Calculated properties

Task: estimate the HSE06 result for Ca3O6Tc (#148).
Answer: sizes of the largest moments within atomic spheres (Tc) 0.55 μB